Calculated properties

compound & symmetry & method & remark & result \\
\hline
K2FeFCl4 & P4/mmm & LDA & not the ground state & net magnetic moment 4.98 μB/formula unit \\
Nb4Sn2V & R-3m & r²SCAN & - & total magnetic moment 1.28 μB/formula unit \\
IrXeF7 & P1 & r²SCAN+D4 & the magnetic order is undecided & total magnetic moment per formula unit 2.00 μB \\
FeIr2Rh2 & Cm & r²SCAN+SOC & not the ground state & total magnetic moment 3.78 μB per formula unit \\
Ba2Se4V & P2_1/m & HSE06 & - & total spin moment 1.00 μB per formula unit \\
InMnO3 & P63/mmc & PBEsol & other calculations of this phase find no net moment & magnetic moment 3.90 μB per formula unit \\
silver(II) oxide (AgO) & C2/m & PBE & - & net magnetic moment 0.00 μB/formula unit \\
Cs2N4ReSm & Pc & r²SCAN & 4f moments left out & net moment 0.00 μB/formula unit \\
Ni5Rh4 & I4/mmm & PBEsol & - & total spin moment 4.25 μB per formula unit \\
Co3Mn7O11 & P2_1 & r²SCAN+U & the magnetic order is undecided & total spin moment 6.00 μB per formula unit \\
Cu2Se2SnTe2Zn & C2 & HSE06+D3 & - & total spin moment 0.00 μB/formula unit \\
lanthanum ferrite (LaFeO3) & Pm-3m & PBEsol & another spin order may be lower & total magnetic moment per formula unit 2.72 μB \\
Mg3Rh4Sb & R-3m & r²SCAN & - & net moment per formula unit 0.00 μB \\
NiPt & Pmmn & PBEsol & - & magnetic moment 1.07 μB per formula unit \\
Ba2CaReO6 & P-1 & r²SCAN & - & net magnetic moment 0.00 μB/formula unit \\
HfO8Sn3 & P2 & r²SCAN+rVV10 & - & net magnetisation 0.00 μB per formula unit \\
BCsSe2 & P-6 & r²SCAN+rVV10 & - & net magnetic moment 0.00 μB/formula unit \\
Cr4Fe & I4/m & r²SCAN+rVV10 & another spin order may be lower & magnetic moment 2.39 μB/formula unit \\
Ba2NbO6Ru & P4/mmm & PBEsol & another spin order may be lower & magnetic moment per formula unit 1.08 μB \\
Sb3Te8V & R-3m & sX-LDA & another spin order may be lower & total spin moment per formula unit 1.95 μB \\
MoGaO4 & I41md & r²SCAN & other calculations of this phase find no net moment & total spin moment 1.00 μB per formula unit \\
C5Ca4Ni2Ru & C2/m & r²SCAN & the magnetic order is undecided & total spin moment 0.30 μB per formula unit \\
TlBa2CuHgO5 & I4mm & r²SCAN+U & - & net magnetic moment 0.00 μB/formula unit \\
Cu3SbSe4 & I-42m & r²SCAN & - & magnetic moment 0.00 μB/formula unit \\